Simulation summary

tetragonal Li7VAs4 [P42/nmc, No. 137] was studied in r2SCAN, where its volume of the conventional unit cell (Z = 2) equals 428.2 Å³ and its volume per atom equals 17.84 Å³. Al2Ga2N2AsSb [Pmm2] was studied in PET-MAD-S 1.6 (machine-learned potential), where its volume of the conventional unit cell (8 atoms) equals 141.7 Å³. monoclinic LaBiO2Se [P21/m, No. 11] was studied in r2SCAN, where its volume of the conventional unit cell (10 atoms) equals 212.2 Å³ and its volume per atom equals 21.22 Å³. Y4InGe3 [Pmm2] was studied in r2SCAN, where its volume of the conventional unit cell equals 192.6 Å³ and its number of formula units Z equals 1. LiSrCuF6 [P312] was studied in HISS, where its volume of the conventional unit cell equals 118.1 Å³, its number of formula units Z equals 1 and its volume per atom equals 13.13 Å³. Within r2SCAN, rhombohedral TiTaCN [R3m, No. 160] is found to have a volume of the conventional unit cell (hexagonal axes, Z = 3) of 124.8 Å³ and a volume per atom of 10.40 Å³. Within r2SCAN, tetragonal ZrMnFeIr5 [I4mm, No. 107] is found to have a volume of the conventional unit cell (Z = 2) of 231.8 Å³ and a volume per atom of 14.49 Å³. In2PAs [P3m1] was studied in PBEsol, where its volume of the conventional unit cell equals 213.0 Å³ and its number of formula units Z equals 2. monoclinic Zn2GeAs3 [Cc, No. 9] was studied in r2SCAN, where its volume of the conventional unit cell (Z = 4) equals 535.9 Å³. Within HSE06, tetragonal Nb5Si3 [I4/mcm, No. 140] is found to have a volume of the conventional unit cell of 509.1 Å³ and a number of atoms in the cell of 32. Within r2SCAN+rVV10, rhombohedral CdAlSbTe [R3m, No. 160] is found to have a volume of the conventional unit cell (hexagonal axes, Z = 3) of 378.7 Å³. orthorhombic LuSi [Cmcm, No. 63] was studied in MACE-MPA-0 (machine-learned potential), where its volume of the conventional unit cell equals 164.2 Å³ and its number of formula units Z equals 4. anatase TiO2 was studied in WC, where its volume of the conventional unit cell equals 136.1 Å³, its number of atoms in the cell equals 12 and its volume per atom equals 11.34 Å³. Within SOGGA, tetragonal ZnMoPt6 [P4/mmm, No. 123] is found to have a volume of the conventional unit cell (8 atoms) of 116.8 Å³ and a volume per atom of 14.59 Å³. Within r2SCAN, rhombohedral RhCo5Ni [R3m, No. 160] is found to have a volume of the conventional unit cell (hexagonal axes) of 238.2 Å³ and a number of formula units Z of 3. Within PET-OMat-S (machine-learned potential), ZrNb3C2N2 [P4/mmm] is found to have a volume of the conventional unit cell (Z = 1) of 92.54 Å³ and a volume per atom of 11.57 Å³. cubic NbN [Fm-3m, No. 225] was studied in LAK, where its volume of the conventional unit cell equals 88.34 Å³, its number of formula units Z equals 4 and its volume per atom equals 11.04 Å³. Within r2SCAN, InSnTe [R-3m] is found to have a volume of the conventional unit cell (hexagonal axes, 18 atoms) of 670.5 Å³. cubic Ti3GaC [Pm-3m, No. 221] was studied in rVV10, where its volume of the conventional unit cell (5 atoms) equals 72.88 Å³ and its volume per atom equals 14.58 Å³. Within PET-OMAD-S (machine-learned potential), ZrAuZn2 [Fm-3m] is found to have a volume of the conventional unit cell (16 atoms) of 257.0 Å³. rutile-type CaCl2 was studied in r2SCAN, where its volume of the conventional unit cell (Z = 2) equals 171.1 Å³ and its volume per atom equals 28.52 Å³. Within r2SCAN, tetragonal MgTa2Ni9 [P4/mmm, No. 123] is found to have a volume of the conventional unit cell of 142.7 Å³, a number of atoms in the cell of 12 and a volume per atom of 11.89 Å³. tetragonal Sr2Ir4Ga3Ge [P-4m2, No. 115] was studied in r2SCAN, where its volume of the conventional unit cell equals 190.5 Å³, its number of atoms in the cell equals 10 and its volume per atom equals 19.05 Å³. Within PET-OMat-S (machine-learned potential), orthorhombic SnGe9 [Imm2, No. 44] is found to have a volume of the conventional unit cell of 502.8 Å³ and a number of formula units Z of 2. tetragonal Ta2Co5NiAl4 [I4/mmm, No. 139] was studied in MACE-MPA-0 (machine-learned potential), where its volume of the conventional unit cell equals 301.9 Å³ and its number of atoms in the cell equals 24. hexagonal V2InN [P63/mmc, No. 194] was studied in r2SCAN, where its volume of the conventional unit cell (Z = 2) equals 109.0 Å³. Within r2SCAN, RbLaO2 [R-3m] is found to have a volume of the conventional unit cell (hexagonal axes) of 237.2 Å³ and a number of atoms in the cell of 12. Within PET-OMAD-S (machine-learned potential), trigonal HgSiBi2 [P3m1, No. 156] is found to have a volume of the conventional unit cell (Z = 1) of 135.5 Å³ and a volume per atom of 33.87 Å³. tetragonal In5Ga2 [P4/mbm, No. 127] was studied in r2SCAN, where its volume of the conventional unit cell equals 343.8 Å³ and its number of atoms in the cell equals 14. Within PET-MAD-S 1.6 (machine-learned potential), hexagonal RbSnAs [P63mc, No. 186] is found to have a volume of the conventional unit cell of 200.9 Å³ and a number of formula units Z of 2. Within PBEsol, MgIn2S4 [Fd-3m] is found to have a volume of the conventional unit cell of 1241 Å³, a number of formula units Z of 8 and a volume per atom of 22.17 Å³. Within r2SCAN+D4, monoclinic Fr2Cs3HBr4 [Cm, No. 8] is found to have a volume of the conventional unit cell (20 atoms) of 934.0 Å³ and a volume per atom of 46.70 Å³.